DFT results

When Li₃LaSb₂ (space group No. 164) is calculated with r2SCAN+rVV10 with independent particles and G0W0's gap, at 1064 nm, the birefringence at 1064 nm, if that lies below the direct gap is 0.312 and the refractive index at 1064 nm, if that lies below the direct gap is 4.15.

When NaInTe₂ (space group No. 140) is calculated with r2SCAN+rVV10 with independent particles and G0W0's gap, at 1064 nm, the birefringence at 1064 nm, if that lies below the direct gap is 0.317 and the refractive index at 1064 nm, if that lies below the direct gap is 2.86.